DFT results

L12 VRh₃, point defect La(V), substitution level 1/8 | HSE | density of states N(E) averaged over approximately E_F ± 0.4 eV 0.470 states/eV per atom
orthorhombic Ca₂Ni (space group No. 62) | OFR2 | density of states N(E) averaged over approximately E_F ± 0.4 eV 0.839 states/eV per atom
Sr2Pd4Ga3Al (space group P-4m2), neutral Pd-on-Ga antisite (4-fold site), 40-atom cell | r²SCAN | density of states N(E) averaged over approximately E_F ± 0.4 eV 0.481 states/eV per atom
La6BiO12 (space group R-3) | AM05 | density of states N(E) averaged over approximately E_F ± 0.4 eV 0.890 states/eV per atom
Au2InSeS2 (space group Cc) | GGA-PBEsol | density of states N(E) averaged over approximately E_F ± 0.4 eV 0.196 states/eV per atom
orthorhombic Nb₅Ag (space group No. 65) | WC | density of states N(E) averaged over approximately E_F ± 0.4 eV 0.983 states/eV per atom
hexagonal BaAuP (space group No. 194), point defect Sn(P), 5.56% Sn substitution | r²SCAN | density of states N(E) averaged over approximately E_F ± 0.4 eV 0.140 states/eV per atom
hexagonal LaFe₃Ge₂ (space group No. 194), ferromagnetic | vdW-DF2 | density of states N(E) averaged over approximately E_F ± 0.4 eV 0.877 states/eV per atom | spin polarisation near the Fermi level -29.28 % | largest atomic spin magnetic moment 2.502 Bohr magnetons